Simulation summary

rVV10 run on PdPb2 (space group I4/mcm) finished: unit cell volume = 300.5 Å³, number of formula units Z = 4
DFT-PBE run on Hf2VNbSi4 (space group Pmmm) finished: unit cell volume (Z = 1) = 128.1 Å³
PBE+D3(BJ) run on ZrTe2 (space group P-3m1) finished: unit cell volume (Z = 1) = 85.21 Å³
GFN1-xTB (tight binding) run on Al7GaP2As6 (space group Imm2) finished: unit cell volume = 695.8 Å³, number of atoms in the cell = 32
DFT-PBEsol run on SnSi4O9 (space group C2) finished: unit cell volume = 311.3 Å³, number of formula units Z = 2
PET-OMat-S (machine-learned potential) run on Sr2TiRuO6 (space group P4/mmm) finished: unit cell volume (Z = 1) = 123.3 Å³
DFT-PBEsol run on Mo2Ni (space group P-3m1) finished: unit cell volume = 41.72 Å³, number of atoms in the cell = 3
DFT-r2SCAN run on LaInS3 (space group Pnma) finished: unit cell volume = 444.0 Å³, number of formula units Z = 4
DFT-PBEsol run on NbCu3 (space group I4/mmm) finished: unit cell volume = 103.5 Å³, number of atoms in the cell = 8
DFT (LDA) run on Mo6IrAl (space group Pm-3) finished: unit cell volume = 117.8 Å³, number of formula units Z = 1
AM05 run on LiAg5Sb2O8 (space group P-4) finished: unit cell volume (16 atoms) = 234.6 Å³, volume per atom = 14.66 Å³
DFT-r2SCAN run on Zr5Pt3 (space group P63/mcm) finished: unit cell volume (Z = 2) = 318.4 Å³, volume per atom = 19.90 Å³